Simulation summary

crystal & space group & functional & result \\
\hline
BaSrSn$_4$As$_4$ & P2/m & r²SCAN+rVV10 & unit-cell volume 283.4 Å³; number of formula units Z 1 \\
aluminium monotelluride & I4/mcm & r2SCAN & cell volume 460.3 Å³; number of formula units Z 8 \\
La$_2$Cu$_4$ZnGe$_3$ & P$\bar{4}$m2 & r2SCAN & unit cell volume (Z = 1) 179.8 Å³ \\
GdYCu4 & Imm2 & r2SCAN & unit-cell volume 213.5 Å³; number of formula units Z 2 \\
AlBNAs & P3m1 & LDA & conventional cell volume 53.82 Å³; number of atoms in the cell 4 \\
Ba$_2$Sr$_2$P$_2$O & I4/mmm & PBEsol & cell volume 386.2 Å³; number of atoms in the cell 14; volume per atom 27.59 Å³ \\
ZnSiF6 & R-3 & r2SCAN & volume of the unit cell (hexagonal axes) 264.5 Å³; number of atoms in the cell 24; volume per atom 11.02 Å³ \\
WPt$_5$ & P$\bar{6}$2m & EAM (force field) & cell volume V (Z = 1) 94.14 Å³ \\
MgCdSn$_2$O$_6$ & R3 & MACE-MPA-0 (machine-learned potential) & volume of the unit cell (hexagonal axes) 375.3 Å³; number of atoms in the cell 30; volume per atom 12.51 Å³ \\
lutetium oxide fluoride & R$\bar{3}$m & PBEsol & unit cell volume (hexagonal axes) 222.0 Å³; number of atoms in the cell 18; volume per atom 12.33 Å³ \\
Mn$_6$AgZnC$_2$ & P4/mmm & PBEsol & cell volume (Z = 1) 114.6 Å³ \\
BaIrNiCu & R3m & LDA & unit-cell volume (hexagonal axes) 238.3 Å³; number of formula units Z 3 \\